Calculated properties

| Formula | Symmetry | Method | Remark | Result |
|---|---|---|---|---|
| Sc-Ni-In compound Sc4NiIn3 | P4/mmm, No. 123 | DFT (r2SCAN) | - | total spin moment 0.00 μB per formula unit |
| Rb3Cd4In6 | I4/mmm | r2SCAN+rVV10 | - | total magnetic moment per formula unit 0.00 μB |
| AlBeBO4 | Pc, No. 7 | DFT (r2SCAN) | - | total spin moment 0.00 μB per formula unit |
| V8N | P42/mnm | DFT (r2SCAN) | - | total spin moment per formula unit 0.00 μB |
| LiTi(CN2)2 | R-3m | DFT (r2SCAN) | the magnetic order is undecided | total magnetic moment 1.00 μB per formula unit |
| NaLiBeF4 | I-4 | DFT (r2SCAN) | - | net magnetic moment 0.00 μB/formula unit |
| cesium iron palladium arsenide CsFePd3As2 | I4/mmm, No. 139 | DFT (r2SCAN) | - | total spin moment 0.00 μB per formula unit |
| Cs15VP4O16Se4 | I-4, No. 82 | DFT (r2SCAN) | - | net magnetisation per formula unit 0.00 μ_B |
| sodium zirconium telluride NaZr4Te8 | R-3m, No. 166 | DFT (r2SCAN) | - | total spin moment per formula unit 0.00 μB |
| cesium calcium hydride Cs2CaH4 | I4/mmm, No. 139 | hybrid DFT (HSE06) | - | total spin moment per formula unit 0.00 μB |
| rhodium(III) iodide | C2/m, No. 12 | r2SCAN+D4 | - | total magnetic moment 0.00 μB/formula unit |
| Pd3SbO8 | R-3m | DFT (r2SCAN) | - | net magnetisation per formula unit 0.81 μ_B |
| Ta-Ru-Co-Ni compound Ta2RuCo3Ni2 | Cmmm, No. 65 | r2SCAN+rVV10 | another spin order may be lower | magnetic moment 2.60 μB per formula unit |
| Ba-Pd-In compound Ba3PdIn2 | C2/c, No. 15 | DFT (r2SCAN) | - | total magnetic moment 0.00 μB/formula unit |
| Gd-Pd-Hg compound GdPd2Hg | Fm-3m, No. 225 | DFT (PBE) | - | magnetic moment 0.00 μB/formula unit |
| BaSrTiRuO6 | F-43m | rVV10 | another spin order may be lower | net magnetisation per formula unit 2.03 μ_B |
| molybdenum nickel silicide MoNiSi | F-43m, No. 216 | DFT-LDA | another spin order may be lower | total spin moment 0.97 μB/formula unit |
| sodium iron selenide NaFeSe2 | C2/c, No. 15 | r2SCAN+rVV10 | - | net magnetic moment 0.00 μB per formula unit |
| Bi2Te2Se | R-3m | HSE06+D3 | - | total spin moment per formula unit 0.00 μB |
| HfCoPt2 | P4/mmm | rev-vdW-DF2 | other calculations of this phase find no net moment | total magnetization 0.83 μB per formula unit |
| Al2BiSb | I-42d | r2SCAN+rVV10 | - | total spin moment per formula unit 0.00 μB |
| cesium rhodium tin oxide CsRhSnO4 | Pmmn, No. 59 | r2SCAN+rVV10 | - | total magnetic moment per formula unit 0.00 μB |
| copper zinc technetium oxide Cu2ZnTcO6 | P-1, No. 2 | r2SCAN+rVV10 | - | total spin moment 1.0 μB/formula unit |
| strontium vanadium zinc fluoride SrVZnF6 | P312, No. 149 | vdW-DF-cx | - | net magnetisation per formula unit 3.00 μ_B |
| barium magnesium gallium nitride BaMg2Ga2N4 | Cm, No. 8 | r2SCAN+rVV10 | - | magnetic moment per formula unit 0.00 μB |
| NiLa2GeO6 | P4/mmm, No. 123 | DFT-LDA | another spin order may be lower | total magnetic moment 0.56 μB per formula unit |
| zirconium ruthenium phosphide ZrRuP2 | Immm, No. 71 | r2SCAN+rVV10 | - | magnetic moment 0.00 μB per formula unit |
| Ba2GdInSe5 | Cmc21 | AM05 | in its own antiferromagnetic order | magnetic moment 0.00 μB/formula unit |
| cobalt zirconium germanide Co2ZrGe | Pnma, No. 62 | DFT (r2SCAN) | - | total magnetic moment 0.00 μB per formula unit |
| thorium phosphide ThP2 | Pnma, No. 62 | r2SCAN+rVV10 | - | net moment per formula unit 0.00 μB |
| Sr-Zn-Ga compound Sr4ZnGa2 | I4/mmm, No. 139 | DFT (r2SCAN) | - | net moment 0.00 μB/formula unit |
| LaI2Cl | P21/m, No. 11 | r2SCAN+rVV10 | - | total magnetization 0.00 μB per formula unit |